Calculated properties

compound & symmetry & functional & result \\
\hline
WMo$_{2}$GeSi$_{5}$ & Cm, No. 8 & DFT-PBEsol & unit cell volume 244.8 Å³; number of formula units Z 2 \\
InHf$_{2}$S$_{4}$ & R$\bar{3}$m, No. 166 & DFT (r2SCAN) & unit cell volume (hexagonal axes) 1055 Å³; number of atoms in the cell 42 \\
Ba$_{5}$La$_{2}$Cr$_{2}$O$_{11}$ & I4/mmm, No. 139 & r2SCAN+U & unit cell volume (Z = 2) 656.4 Å³; volume per atom 16.41 Å³ \\
(SOF$_{3}$)(PF$_{6}$) & Pnma, No. 62 & r2SCAN+rVV10 & unit cell volume 591.4 Å³; number of atoms in the cell 48 \\
ZrTiSn & P6$_{3}$/mmc, No. 194 & DFT (r2SCAN) & unit cell volume (Z = 2) 120.1 Å³; volume per atom 20.01 Å³ \\
Sn$_{5}$Si$_{3}$ & P$\bar{4}$3m, No. 215 & DFT-PBEsol & unit cell volume 240.9 Å³; number of atoms in the cell 8 \\
Re$_{3}$B & Cmcm, No. 63 & DFT (r2SCAN) & unit cell volume (16 atoms) 197.5 Å³ \\
Hf$_{2}$S & P6$_{3}$/mmc, No. 194 & DFT-PBEsol & unit cell volume 113.4 Å³; number of formula units Z 2; volume per atom 18.90 Å³ \\
CsTlMnCl$_{4}$Br$_{2}$ & I$\bar{4}$m2, No. 119 & PET-OMat-S (machine-learned potential) & unit cell volume (Z = 2) 565.5 Å³ \\
Ag2CuIn & P3m1 & rev-vdW-DF2 & unit cell volume 71.58 Å³; number of formula units Z 1 \\
Cu$_{12}$Al$_{3}$Ag & C2/m, No. 12 & DFT (r2SCAN) & unit cell volume 394.6 Å³; number of atoms in the cell 32 \\
Ta$_{8}$Ru$_{3}$Cu$_{5}$ & P4mm, No. 99 & DFT (r2SCAN) & unit cell volume 244.4 Å³; number of atoms in the cell 16 \\
InBN2 & P-6m2 & rev-vdW-DF2 & unit cell volume 60.93 Å³; number of formula units Z 1 \\
Ba$_{3}$PbMg$_{2}$F$_{12}$ & Amm2, No. 38 & hybrid DFT (HSE06) & unit cell volume 533.5 Å³; number of atoms in the cell 36; volume per atom 14.82 Å³ \\
bcc Au & - & DFT-PBEsol & unit cell volume 33.98 Å³; number of atoms in the cell 2; volume per atom 16.99 Å³ \\
ZrMnPd$_{6}$ & P4/mmm, No. 123 & hybrid DFT (HSE06) & unit cell volume (Z = 1) 124.6 Å³ \\